Simulation summary

When Sc2NiIr3 (space group R-3m, no. 166) is calculated with r²SCAN, the interband ε2 (3 eV) is 15 and the interband ε2 (5 eV) is 8.9.

When Y2RuPtC (space group P4/mmm, no. 123) is calculated with r²SCAN, the interband ε2 (0.5 eV) is 74, the interband ε2 (0.75 eV) is 35, the interband ε2 (1 eV) is 20, the interband ε2 (1.25 eV) is 20, the interband ε2 (1.5 eV) is 12 and the interband ε2 (2 eV) is 8.9.